Computed values

1. Bi3InS6 in Cmc21: r²SCAN+rVV10 shifted to the HSE06 gap calculated offset of the absorption onset above the band gap 0.12 eV, direct absorption edge (α = 10 μm⁻¹) 2.40 eV, direct-transition absorption coefficient α(589 nm) 0.00 per μm, η_max of an ideal 0.5 μm thick solar cell (direct transitions only) 16.5 %
2. CuTiPSe5 in P-1, triclinic, copper self-interstitial, in the growth that favours it most: r²SCAN+rVV10 with HSE06 band edges E_form at the VBM (q = +1) 0.01 eV, E_form at the VBM (q = 0) 0.54 eV
3. Ca2Ag2In in P4/mbm, tetragonal: r²SCAN Ca 3d partial density of states at the Fermi level per eV per Ca atom 0.44, Ag 4d partial density of states at the Fermi level per eV per Ag atom 0.035, In 5s partial density of states at the Fermi level per eV per In atom 0.038, In 5p partial density of states at the Fermi level per eV per In atom 0.92
4. Ba8Zn7SnAs8F8 in I-4m2: r²SCANh net magnetization 0.00 μB per atom
5. (CS2)(S12) in R-3m: r²SCAN+rVV10 electron density-of-states effective mass 0.65 m0, electron effective density of states (Nc) at 300 K 1.3e+19 per cm³, energy separation to the next conduction band 0.39 eV, effective mass of a hole (m*h) 3.1 m0, hole density-of-states effective mass 6.3 m0, effective DOS Nv (T = 300 K) 4e+20 per cm³
6. Y3Zn2CdIn6 in C2/m, monoclinic: BLYP near-Fermi-level density of states (DOS, window half-width ≈ 0.4 eV) 0.396 states/eV per atom
7. NiZrSnO6 in P321, trigonal: r²SCAN+U+rVV10 formation energy -2.12 eV/atom
8. needle-like SrHfSe3 in Pnma: HSE calculated direct band gap 1.77 eV, calculated SOC-corrected band gap 1.56 eV, calculated lowest direct energy gap with spin–orbit effects 1.56 eV
9. CrV(PO4)2F2 in P-1, triclinic: r²SCAN+U ratio of bulk to shear moduli (K/G) 1.47, longitudinal acoustic velocity 6.17 km/s, shear wave velocity 3.68 km/s, average elastic wave velocity vm 4.07 km/s, θD 535 K, κph,min 1.5 W/m-K
10. In3Se2 in R-3m, rhombohedral: r²SCAN ΔSC 0.086 meV, London penetration depth λL 66 nm, SC coherence length (ξ) 1300 nm, phonon-enhanced Sommerfeld coefficient 4.0 mJ/(K² mol of formula units), D(EF) including both spins 0.23 per eV per atom, free-carrier plasma frequency 3.6 eV
11. Cs2HfF6 in P-3m1: r²SCAN position of the strongest infrared absorption band 469 cm⁻¹, integrated IR intensity (strongest peak) 872 km/mol, combined IR intensity of all vibrational modes 1905 km/mol, highest longitudinal-optic (LO) polar mode frequency 532 cm⁻¹
12. Cs4B6Bi3Sb8 in F23, cubic: HSE volume per atom 37.0 Å³/atom
13. Sr2Ir2Si in C2/c, monoclinic: r²SCAN bulk modulus K 92 GPa
14. PbCdO3 in Pnma: r²SCAN O 2p orbital occupancy per atom 5.0, O 2p-band center vs. VBM (occupied states) -1.68 eV
15. Rb2Pd3Se4 in Fddd, orthorhombic, hydrogen interstitial defect, in the growth that favours it most: r²SCAN+rVV10 with HSE06 band edges E_form at the VBM (q = +1) 1.01 eV, E_form at the VBM (q = 0) 1.91 eV, E_form at the VBM (q = -1) 3.76 eV
16. (11-20) double perovskite La2MgGeO6 surface: r²SCAN surface formation energy 1.23 J/m2
17. Eu6PoO12 in R-3, rhombohedral: r²SCAN Eu 5d orbital occupancy per atom 1.1, Eu 5d-band center vs. VBM (occupied states) -3.02 eV, Eu 4f orbital occupancy per atom 6.2, Eu 4f-band center vs. VBM (occupied states) -1.01 eV, Po 6p orbital occupancy per atom 1.3, Po 6p-band center vs. VBM (occupied states) -5.55 eV
18. non-crystalline Co45Fe35Al10B10: r²SCAN (remark: a learned potential made the glass) mass density 7.50 g cm⁻³
19. La2V2N3 in C2/m: r²SCAN shortest V–N bond length 1.99 Å, shortest La–N bond length 2.45 Å
20. Rb2La2PuO6 in C2/m, monoclinic: r²SCAN+U volume per atom 20.9 Å³/atom
21. SrGeO2 in Pbcm: r²SCAN formation energy -2.32 eV/atom
22. NaPb2NpBr8 in P2/m, monoclinic: r²SCAN+U average net Bader charge per Na atom 0.89 e, average net Bader charge per Pb atom 1.23 e, average net Bader charge per Np atom 2.01 e, average net Bader charge per Br atom -0.67 e
23. LiY3SiS7 in P6_3, hexagonal: r²SCAN electron band mass 0.90 m0
24. Sc4O in Cmce: r²SCAN elastic stiffness constant C11 143 GPa, elastic stiffness constant C12 46.9 GPa, elastic stiffness constant C13 57.5 GPa, elastic stiffness constant C22 149 GPa, elastic stiffness constant C23 35.5 GPa, elastic stiffness constant C33 149 GPa